Simulation summary

Compound	Space group	System	Functional	Remark	Energy of formation [eV]
Ta2V3Co	R-3m	neutral N interstitial, 24-atom cell, from the pure elements	PET-OMat-S (machine-learned potential)	-	-0.3
Ti5Pd	P4/mmm, tetragonal	neutral Ti(Pd), 24-atom cell, Ti-rich	DFT-PBEsol	-	1.0
Ba3TaSn2O9	P4/mmm, tetragonal	neutral V(Ba) (site 1 of 2), 30-atom cell, from the pure elements	r2SCAN+D3(BJ)	-	3.7
Hf2NbPd9	P4/mmm	neutral Hf vacancy, 24-atom cell, from the pure elements	TM	doubtful: it includes the strain energy of another functional's geometry	3.1
Co2AlSi2	P-3m1, trigonal	neutral V(Al), Al-rich	DFT-r2SCAN	-	2.4
Tl5Te2Br	I4/mcm	neutral Br vacancy, 32-atom cell, from the pure elements	DFT-HSE06	doubtful: it includes the strain energy of another functional's geometry	2.6
Y3PdAuAgIn3	P3, trigonal	neutral In(Y), 27-atom cell, from the pure elements	DFT-HSE06	doubtful: it includes the strain energy of another functional's geometry	1.8
MgAl2Se4	I-4	neutral Al interstitial, 35-atom cell, from the pure elements	r2SCAN+rVV10	doubtful: it includes the strain energy of another functional's geometry	3.3
Ag6Au	R-3m, rhombohedral	neutral V(Au), Au-rich	DFT-r2SCAN	-	0.8
Mo2Ru3Si3Ge2	P2/m	neutral Ru vacancy (next to 2 Ge, 2 Mo, 4 Ru and 6 Si), 30-atom cell, from the pure elements	DFT-PBEsol	-	1.9
ordered NbS0.5Se1.5	P-6m2, hexagonal	neutral N(i), 36-atom cell, from the pure elements	TM	doubtful: it includes the strain energy of another functional's geometry	0.9
gadolinium oxyorthosilicate	C2/c, monoclinic	neutral V(Gd), site 8f at 0.04 0.25 0.46, Gd-rich	DFT-r2SCAN	-	13.4
Mg2B2O5	P-1	neutral B vacancy, site 2i at 0.16 0.12 0.83, B-rich	DFT-r2SCAN	-	9.3
La4MgIr	F-43m, cubic	neutral V(La), site 24f at 0.31 0 0, La-rich	DFT-r2SCAN	-	1.5
ordered Ga0.8Al0.2Sb	Cm, monoclinic	neutral V(Ga) (site 2 of 4), 30-atom cell, from the pure elements	DFT (LDA)	doubtful: it includes the strain energy of another functional's geometry	2.2
Ni7Ge	Fm-3m	neutral Ge vacancy, Ge-rich	DFT-r2SCAN	-	2.5
CsLiHgSe2	C2/m, monoclinic	neutral V(Se), 30-atom cell, from the pure elements	PBEsol+D3(BJ)	doubtful: it includes the strain energy of another functional's geometry	1.7
Ga3PAs2	Pm, monoclinic	neutral V(As) (site 4 of 4), 24-atom cell, from the pure elements	DFT-PBEsol	-	2.9
ordered Hf4.5Ti0.5In	P4/mmm, tetragonal	neutral In(i), 24-atom cell, from the pure elements	DFT-r2SCAN	-	2.6
Zr4Co7Ge3Si3	R3m, rhombohedral	neutral V(Zr) (13-fold site), 34-atom cell, from the pure elements	BEEF-vdW	doubtful: it includes the strain energy of another functional's geometry	3.6
CsRbHgTe	F-43m, cubic	neutral Rb(Cs), 32-atom cell, from the pure elements	DFT-r2SCAN	-	0.0
CaAuBi2	P4/nmm, tetragonal	neutral Bi(Au), 32-atom cell, from the pure elements	r2SCAN+D3(BJ)-ATM	-	0.9
YPt3P	I4mm	neutral Y-on-Pt antisite (12-fold site), 25-atom cell, from the pure elements	WC	doubtful: it includes the strain energy of another functional's geometry	-0.1
CsCl-type rhodium aluminide	-	neutral V(Al), Al-rich	DFT-r2SCAN	-	2.1